First-principles data

At the r2SCAN+rVV10 level, nitrogen pentoxide (N2O5) (C2/c) shows a conventional cell volume (Z = 4) of 337.4 Å³ and a volume per atom of 12.05 Å³.
According to r2SCAN+D4, Lu2SbO3Br3 (P-3m1) has a unit cell volume of 368.6 Å³ and a number of atoms in the cell of 18.
At the PET-OMat-S (machine-learned potential) level, Zn4CdSe2Te3 (R3m) shows a unit cell volume (hexagonal axes, 30 atoms) of 852.0 Å³.
At the PBEsol level, Zn2MgO3 (P-3m1) shows a unit cell volume of 57.68 Å³, a number of formula units Z of 1 and a volume per atom of 9.614 Å³.
At the SCAN+rVV10 level, PAsTe3 (P2_1/m) shows a volume of the conventional unit cell of 277.4 Å³ and a number of atoms in the cell of 10.
According to HSE06, HfSrBaS4 (I4mm) has a cell volume V of 373.8 Å³ and a number of atoms in the cell of 14.
According to PBEsol, AgUSi (P6_3/mmc) has a volume of the unit cell of 107.8 Å³ and a number of formula units Z of 2.
At the PBEsol level, GaInSc4La2N8 (Cmmm) shows a unit cell volume of 421.0 Å³, a number of formula units Z of 2 and a volume per atom of 13.16 Å³.
At the r2SCAN level, strontium cerate (SrCeO3) (R3c) shows a conventional cell volume (hexagonal axes, 30 atoms) of 488.1 Å³ and a volume per atom of 16.27 Å³.
According to r2SCAN+SOC, ZrWGe2 (P-6m2) has a volume of the conventional unit cell of 69.95 Å³ and a number of atoms in the cell of 4.
At the PET-MAD-S 1.6+D3(BJ) (machine-learned potential) level, lithium hydrogen selenide (LiHSe) (Cc) shows a unit cell volume of 210.3 Å³ and a number of atoms in the cell of 12.
According to r2SCAN+rVV10, InCsO2 (P4_12_12) has a unit cell volume (16 atoms) of 335.7 Å³.
At the PBE level, ScInN2 (C2/c) shows a unit cell volume (32 atoms) of 394.0 Å³.
At the PBEsol level, Na2CsAs (Fm-3m) shows a unit cell volume of 450.2 Å³, a number of formula units Z of 4 and a volume per atom of 28.14 Å³.
According to r2SCAN+rVV10, La2AsS (R-3m) has a unit cell volume (hexagonal axes) of 328.1 Å³ and a number of formula units Z of 3.
According to LDA, PbCo4Sc5 (P4/mmm) has a unit-cell volume of 158.1 Å³ and a number of formula units Z of 1.